Calculated properties

crystal & symmetry & method & result \\
\hline
GaMo$_{3}$S$_{8}$V & No. 160 & r2SCAN shifted to the HSE06 gap & n(E ⊥ c) at 589 nm 3.55; n (E ∥ c, λ = 589 nm) 3.68 \\
Li2AgNiCl6 & P1 & r2SCAN+U shifted to the HSE06 gap & n(589 nm) at 63° from the a axis 1.82; n(589 nm) at 47° from c 2.75; refractive index n at 29° from [010] (λ = 589 nm) 2.80 \\
SrLaCrO$_4$ & I4mm, No. 107 & r2SCAN+U shifted to the HSE06 gap & n(E ⊥ c) at 589 nm 2.11; n (E ∥ c, λ = 589 nm) 2.15 \\
Li2Cd(CO3)2 & R-3 & r2SCAN+rVV10 shifted to the HSE06 gap & n(E ⊥ c) at 589 nm 1.75; n (E ∥ c, λ = 589 nm) 1.57 \\
Ca6Te5 & C2/m & r2SCAN+rVV10 shifted to the HSE06 gap & real part of the refractive index for E ∥ b at 589 nm 1.71; 589 nm index of refraction with vibration direction nearly normal to (001) 2.08; n(589 nm) at 10° from the a axis 2.33 \\
MnO$_{8}$TaV$_{2}$ & No. 65 & r2SCAN+U shifted to the HSE06 gap & refractive index n$_{a}$ at 589 nm 3.27; real part of the refractive index for E ∥ b at 589 nm 3.10; n (E ∥ c, λ = 589 nm) 2.77 \\
Br$_{3}$CaK & No. 63 & r2SCAN+rVV10 shifted to the HSE06 gap & refractive index n$_{a}$ at 589 nm 1.78; real part of the refractive index for E ∥ b at 589 nm 1.77; n (E ∥ c, λ = 589 nm) 1.77 \\
Rb$_{2}$Se$_{4}$SrZn$_{2}$ & No. 12 & r2SCAN+rVV10 shifted to the HSE06 gap & n(589 nm) at 9° from c 2.25; real part of the refractive index for E ∥ b at 589 nm 2.30; refractive index at 589 nm nearly parallel to a* 2.30 \\